r2SCAN+rVV10 run on Ta (110) coating on Sr-terminated orthorhombic perovskite-structured SrZrO3 (010) finished: spacing = 2.44 Å
r2SCAN+rVV10 run on Rh (111) coating on C (0001) (graphite type) finished: spacing = 2.24 Å
r2SCAN+rVV10 run on Ni (111) coating on HfO2 (001) (tetragonal zirconia type) finished: spacing = 1.67 Å
r2SCAN+rVV10 run on CuPd(110) on VC(110) (rock salt structure) finished: spacing = 1.83 Å
r2SCAN+rVV10 run on W (110) coating on fluorite-structured SrF2 (111) finished: spacing = 2.19 Å
r2SCAN+rVV10 run on TiAl (101) coating on rutile-structured MgF2 (101) finished: spacing = 2.24 Å
r2SCAN+rVV10 run on Hf(0001) on Li2O(111) (antifluorite structure) finished: spacing = 2.57 Å
r2SCAN+rVV10 run on Pd (001) coating on rock salt-structured TiC (001) finished: spacing = 2.09 Å
r2SCAN+rVV10 run on Os (0001) coating on ZrO2 (−111) (baddeleyite type) finished: spacing = 1.94 Å
r2SCAN+rVV10 run on Au (001) coating on ilmenite-structured MgTiO3 (10−14) finished: spacing = 1.79 Å
r2SCAN+rVV10 run on TiAl (101) coating on FeB-structured HfSi (111) finished: spacing = 1.61 Å
r2SCAN+rVV10 run on Ir (111) coating on cuprite-structured Cu2O (111) finished: spacing = 1.99 Å